First-principles data

DFT-r2SCAN run on La2P3 (R-3m) finished: free-carrier plasma energy without interband screening = 4.14 eV, minimum unscreened plasma energy over polarizations = 1.05 eV, lowest plasmon frequency = 14.85 eV, absorptance averaged over the solar spectrum in the opaque limit = 48 %, luminous transmittance T_lum for a 10 nm thin film = 30 %, hyperbolic spectral bandwidth Δ(ħω) = 0.34 eV
DFT-r2SCAN run on Cu2Ge2Tm (I4/mmm) finished: free-carrier plasma energy without interband screening = 4.74 eV, minimum unscreened plasma energy over polarizations = 4.31 eV, lowest plasmon frequency = 16.56 eV, onset of interband transitions = 0.37 eV, localised surface plasmon Q factor (−ε1/ε2) for 633 nm light = 0.12, absorptance averaged over the solar spectrum in the opaque limit = 44 %
DFT-r2SCAN run on Hf2Rh5Ge (Pbam) finished: free-carrier plasma energy without interband screening = 2.66 eV, minimum unscreened plasma energy over polarizations = 2.07 eV, lowest plasmon frequency = 14.13 eV, absorptance averaged over the solar spectrum in the opaque limit = 47 %, luminous transmittance T_lum for a 10 nm thin film = 17 %, hyperbolic spectral bandwidth Δ(ħω) = 0.00 eV
DFT-r2SCAN run on ThCr2Si2-type As2LaNi2 finished: free-carrier plasma energy without interband screening = 4.18 eV, minimum unscreened plasma energy over polarizations = 3.98 eV, lowest plasmon frequency = 16.08 eV, localised surface plasmon Q factor (−ε1/ε2) for 633 nm light = 0.07, absorptance averaged over the solar spectrum in the opaque limit = 45 %, luminous transmittance T_lum for a 10 nm thin film = 37 %